| Crystal | Space group | Theory | Remark | Result |
|---|---|---|---|---|
| CdMgZnO3 | Cm | PBE | - | unit cell volume 329.3 Å³; number of atoms in the cell 24; volume per atom 13.72 Å³ |
| HfFeSi | P4/nmm | HSE06 | - | unit-cell volume (Z = 2) 89.67 Å³; volume per atom 14.95 Å³ |
| CaSb2F12 | P-1 | r²SCAN+rVV10 | - | unit cell volume 212.7 Å³; number of atoms in the cell 15; volume per atom 14.18 Å³ |
| GeTc2O6 | P-31m | HSE06 | - | volume of the unit cell (9 atoms) 89.19 Å³; volume per atom 9.910 Å³ |
| TaPt2Ag | I4/mmm | HSEsol | - | unit cell volume (Z = 2) 123.6 Å³ |
| AgY2PSe2 | P-3m1 | r2SCAN | - | unit cell volume 142.6 Å³; number of atoms in the cell 6 |
| NbMoS3Se | P3m1 | LDA | - | volume of the unit cell (6 atoms) 109.5 Å³ |
| Th3Pd20Ge6 | Fm-3m | PBEsol | - | cell volume (Z = 4) 1911 Å³ |
| lambda-WFe2 | - | PBE | doubtful | cell volume V 146.9 Å³; number of formula units Z 4 |
| GdC3 | Immm | r2SCAN | - | unit cell volume (16 atoms) 191.4 Å³ |
| ScZrNi4Ga2 | P-6m2 | r²SCAN+rVV10 | - | conventional cell volume 113.4 Å³; number of formula units Z 1; volume per atom 14.17 Å³ |
| MoCo8Ni | P3m1 | PET-OMat-S (machine-learned potential) | - | cell volume (Z = 1) 113.8 Å³ |
| Zr6FeS2 | P-62m | PBEsol | - | unit cell volume 159.2 Å³; number of atoms in the cell 9; volume per atom 17.68 Å³ |
| beta′-AgCd | - | PET-MAD-S 1.6 (machine-learned potential) | - | unit cell volume (Z = 1) 37.53 Å³ |
| ScNi | Pm-3m | PBEsol | - | volume of the unit cell 30.48 Å³; number of atoms in the cell 2; volume per atom 15.24 Å³ |
| Ba8Zr3Sb4O24 | I4/mmm | HSE06 | - | unit-cell volume (Z = 2) 1134 Å³; volume per atom 14.54 Å³ |